Calculated properties

Within r²SCAN with HSE06 band edges, a Bi-on-Nd antisite defect in tetragonal NdBi2O4I (P4/mmm) (remark: further charges may be stable) is found to have a unpaired electrons outside 4f shells (charge +2) of 0.00, a unpaired electrons outside 4f shells (charge +1) of 1 and a unpaired electrons outside 4f shells (charge 0) of 0.00.

Interstitial Er in NaErS2 (R-3m) was studied in r²SCAN with HSE06 band edges (remark: further charges may be stable), where its unpaired electrons outside 4f shells (charge +3) equals 0.00, its unpaired electrons outside 4f shells (charge +2) equals 1 and its unpaired electrons outside 4f shells (charge +1) equals 0.00.

Within r²SCAN with HSE06 band edges, a Dy atom occupying a Ba lattice site in tetragonal Ba3Hf2O7 (I4/mmm) (Wyck. 4e, frac. coords [0, 0, 0.19]) (remark: further charges may be stable) is found to have a unpaired electrons outside 4f shells (charge +1) of 0.00 and a unpaired electrons outside 4f shells (charge 0) of 1.

Within r²SCAN with HSE06 band edges, a Mn atom occupying a Dy lattice site in orthorhombic Dy2OS2 (Pnma) (4c site (0.16, 0.25, 0.76)) is found to have a unpaired electrons outside 4f shells (charge +1) of 3, a unpaired electrons outside 4f shells (charge 0) of 4 and a unpaired electrons outside 4f shells (charge -1) of 5.

Within r²SCAN with HSE06 band edges, Pm on Cd's site in Rb2Cd(SeO3)2 (R-3m) is found to have a unpaired electrons outside 4f shells (charge +1) of 0.00, a unpaired electrons outside 4f shells (charge 0) of 1 and a unpaired electrons outside 4f shells (charge -1) of 0.00.